Calculated properties

[PBEsol] MgCu2SiS2Se2 (C2): volume of the conventional unit cell (16 atoms) = 317.9 Å³
[TPSS] vacancy-ordered double perovskite Cs2PtCl6: cell volume = 1208 Å³, number of atoms in the cell = 36, volume per atom = 33.57 Å³
[MACE-MPA-0 (machine-learned potential)] V2Cu5Pd (C222) (remark: not the ground state): cell volume (Z = 2) = 209.2 Å³, volume per atom = 13.07 Å³
[r2SCAN] ZrNiGe (Pnma): cell volume = 186.5 Å³, number of atoms in the cell = 12
[r2SCAN] MgCd2ZnTe4 (Amm2): unit cell volume = 530.1 Å³, number of atoms in the cell = 16, volume per atom = 33.13 Å³
[r2SCAN] Lu2In (P63/mmc): cell volume V (Z = 2) = 155.7 Å³, volume per atom = 25.95 Å³
[r2SCAN] Ca2Pd6Sb (R-3m): cell volume V (hexagonal axes) = 516.2 Å³, number of formula units Z = 3
[r2SCAN] Tb2RuOsP2O2 (P-4m2): unit cell volume = 125.8 Å³, number of atoms in the cell = 8, volume per atom = 15.72 Å³
[r2SCAN] KVF6 (R-3): cell volume V (hexagonal axes, Z = 3) = 334.1 Å³
[r2SCAN] CeIr2Ge2 (P4/nmm): unit cell volume (10 atoms) = 182.4 Å³, volume per atom = 18.24 Å³
[PBEsol] RuCo3Ge2Si2 (Cm): unit cell volume (16 atoms) = 204.3 Å³
[PBE] NiPt2 (Fm-3m): volume of the conventional unit cell = 191.4 Å³, number of formula units Z = 4
[SOGGA11] CaPdGa2Pb (I4mm) (remark: doubtful: it relaxed to a cell whose proportions differ from the given one's by over 8%): cell volume V = 233.7 Å³, number of formula units Z = 2, volume per atom = 23.37 Å³
[PET-OMAD-S (machine-learned potential)] GeSi4C5 (R3m): cell volume V (hexagonal axes) = 331.5 Å³, number of formula units Z = 3
[PBEsol] Ti3PtSi4 (Pm): conventional cell volume = 115.8 Å³, number of formula units Z = 1
[PBE+D3(BJ)] Ti5AlI2 (I4/mmm): unit cell volume (16 atoms) = 336.9 Å³
[WC] Sr2BiI (R-3m): unit-cell volume (hexagonal axes) = 472.4 Å³, number of atoms in the cell = 12, volume per atom = 39.37 Å³
[LDA] Ba2ZrTiO6 (Fm-3m): cell volume = 527.7 Å³, number of formula units Z = 4, volume per atom = 13.19 Å³
[PBEsol+D3(BJ)] zinc-blende CdSe: cell volume = 216.4 Å³, number of formula units Z = 4
[r2SCAN+U] Ac2FeIrO8 (P-1): unit-cell volume (Z = 1) = 165.2 Å³, volume per atom = 13.77 Å³
[r2SCAN] CeThN2 (R-3m): conventional cell volume (hexagonal axes) = 205.0 Å³, number of formula units Z = 3, volume per atom = 17.08 Å³
[r2SCAN] Sc3Pd3Zn2 (P63/mcm): unit cell volume (16 atoms) = 280.5 Å³
[PBEsol] rock-salt GaP (Fm-3m): cell volume V = 131.6 Å³, number of atoms in the cell = 8
[PET-MAD-S 1.6 (machine-learned potential)] GeTiO3 (R-3): unit cell volume (hexagonal axes) = 421.4 Å³, number of atoms in the cell = 30